Co1 F6 Mg1 Zn1 in P3̄1c, #163, T = 300 K
functional: r²SCAN+U
upper cut-off frequency enclosing 50% of the integrated spectral thermal conductivity κ(ω) for 100 nm grains: 91 cm^-1
upper cut-off frequency enclosing 90% of the integrated spectral thermal conductivity κ(ω) for 100 nm grains: 258 cm^-1

F6 Mg1 O2 V2 in P1, #1, T = 600 K
functional: r²SCAN+U
upper cut-off frequency enclosing 50% of the integrated spectral thermal conductivity κ(ω) for 100 nm grains: 64 cm^-1
upper cut-off frequency enclosing 90% of the integrated spectral thermal conductivity κ(ω) for 100 nm grains: 356 cm^-1